Computed values

compound, space group, functional, result
NaBO2, I-42d, r2SCAN, cell volume V 134.9 Å³; number of atoms in the cell 16
YNiGa, "P63/mmc, #194", r2SCAN, cell volume V 110.8 Å³; number of formula units Z 2
Ce3SiN4, "I4/mcm, #140", r2SCAN, cell volume V (32 atoms) 476.8 Å³; volume per atom 14.90 Å³
Ba2GeO4, "Pnma, #62", HSE06, cell volume V 477.2 Å³; number of formula units Z 4
Ti16NiSi31, "C2, #5", r2SCAN, cell volume V (Z = 2) 1341 Å³; volume per atom 13.97 Å³
HfTa2Si, "Cmcm, #63", r2SCAN, cell volume V (16 atoms) 285.8 Å³
Nb2CGa MAX phase, "P63/mmc, #194", r2SCAN, cell volume V (8 atoms) 115.6 Å³; volume per atom 14.45 Å³
Cr, Im-3m, HSEsol, cell volume V 27.10 Å³; number of atoms in the cell 2
K2ZnS2O6, R-3m, PBEsol, "cell volume V (hexagonal axes, Z = 3) 445.2 Å³; volume per atom 13.49 Å³"
RbPaCl14, P1, r²SCAN+rVV10, cell volume V 464.3 Å³; number of atoms in the cell 16; volume per atom 29.02 Å³
orthorhombic Ba2SiO4, -, r2SCAN, cell volume V 453.4 Å³; number of atoms in the cell 28
Sc3Al2N5, Immm, PET-OMat-S+D3(BJ) (machine-learned potential), cell volume V 201.6 Å³; number of atoms in the cell 20
SiPN3, P21, HSE06, cell volume V (10 atoms) 112.0 Å³
CrVO4-III, -, r²SCAN+rVV10, cell volume V 270.7 Å³; number of formula units Z 4; volume per atom 11.28 Å³
Ti2TaMo3, "Cmmm, #65", PBEsol, cell volume V (12 atoms) 189.0 Å³; volume per atom 15.75 Å³
Bi2InTaO7, "Imma, #74", r2SCAN, cell volume V (44 atoms) 606.3 Å³; volume per atom 13.78 Å³